Calculated properties

1. Be₄CaSrAs₄ (space group P4/mmm, No. 123): r2SCAN+rVV10 net magnetic moment 0.00 μB/formula unit
2. WFe₃ (space group Pm3̄m, No. 221): vdW-DF2 (remark: another spin order may be lower) net moment per formula unit 1.95 μB
3. NiNbAs (space group Pnma, No. 62): DFT (PBE) total spin moment per formula unit 0.00 μB
4. CuXeI (space group P2₁/c, No. 14): r2SCAN+D4 magnetic moment per formula unit 0.00 μB
5. Bi₄SnCd₃Rb₂ (space group P4̄m2, No. 115): r2SCAN+rVV10 net moment 0.00 μB/formula unit
6. MgLi₂Cl₄ (space group Pmn2₁, No. 31): DFT (PBEsol) total magnetic moment per formula unit 0.00 Bohr magnetons
7. LuTlTe₂ (space group R3̄m, No. 166): r2SCAN+rVV10 magnetic moment 0.00 μB per formula unit
8. RhCoZr₂ (space group P4/mmm, No. 123): LAK (remark: another spin order may be lower) magnetic moment per formula unit 1.50 μB
9. PbHf₃N (space group Cmcm, No. 63): r2SCAN meta-GGA magnetic moment 0.00 μB/formula unit
10. Ni₂MgO₃ (space group Immm, No. 71): r2SCAN+rVV10 magnetic moment 0.00 μB/formula unit
11. PtCo₆Ni (space group P6̄m2, No. 187): DFT-LDA magnetic moment per formula unit 10.59 μB
12. Hg₂SeBr₂ (space group I4̄m2, No. 119): HSE06+D3 total magnetic moment per formula unit 0.00 Bohr magnetons
13. MnO2 (space group R-3m): DFT (PBE) total spin moment 0.00 μB/formula unit
14. Hg₂IBr (space group I4mm, No. 107): r2SCAN+rVV10 total magnetic moment 0.00 μB per formula unit
15. CoB₂SnO₆ (space group R3̄, No. 148): r2SCAN meta-GGA total spin moment per formula unit 3.0 μB
16. TlNiO3 (space group Pnma): DFT (PBEsol) total magnetic moment 0.07 μB/formula unit
17. Al₄NiCo₂Rh (space group P4/mmm, No. 123): LAK (remark: another spin order may be lower) magnetic moment 1.52 μB/formula unit
18. Be₁₁Ni₂ (space group I4̄3m, No. 217): r2SCAN meta-GGA total spin moment per formula unit 0.00 μB
19. scheelite GdLiF₄: AM05 net magnetic moment 7.00 μB per formula unit
20. MnGeO₄ (space group P4/m, No. 83): r2SCAN meta-GGA total spin moment 0.00 μB/formula unit
21. V₃ZrO₈ (space group C2/m, No. 12): PBE+U (remark: another spin order may be lower) magnetic moment per formula unit 3.0 μB
22. CeBiO2Te (space group P21/m): HSE06 hybrid DFT (remark: another spin order may be lower) total spin moment 1.0 μB per formula unit
23. AlTe (space group P6₃/mmc, No. 194): HSE06 hybrid DFT net magnetic moment 0.00 μB per formula unit
24. Sn₂Te₃ (space group P3̄m1, No. 164): optB86b-vdW magnetic moment 0.00 μB per formula unit
25. PdCuKSe₅ (space group P2₁/m, No. 11): r2SCAN+rVV10 net moment per formula unit 0.00 μB
26. V₂ZrSe₄ (space group C2/m, No. 12): r2SCAN meta-GGA magnetic moment 0.00 μB per formula unit
27. Ni₂SO₆ (space group P4₂/mnm, No. 136): r2SCAN meta-GGA (remark: another spin order may be lower) net moment per formula unit 4.00 μB
28. Cd₃O₂Cl₂ (space group P2₁/c, No. 14): r2SCAN+rVV10 magnetic moment 0.00 μB/formula unit
29. Pd₂CoSc₃ (space group P4/mmm, No. 123): HSE06 hybrid DFT (remark: other calculations of this phase find no net moment) net moment 0.91 μB/formula unit
30. FeCaO₂ (space group P4/mmm, No. 123): DFT (PBEsol) (remark: other calculations of this phase find no net moment) total magnetic moment 2.78 μB/formula unit
31. CrMnSiO₄ (space group Pnma, No. 62): r2SCAN+U total spin moment per formula unit 1.00 μB
32. Co₄GdB₄ (space group P4₂/nmc, No. 137): r2SCAN meta-GGA total magnetic moment 9.60 μB per formula unit